Calculations on Ba2YMn3O8 (space group P4/mmm) with r²SCAN+U yield a slope of ln(magnetic moment) vs. ln(volume) of 0.34 and a bulk modulus of 139 GPa.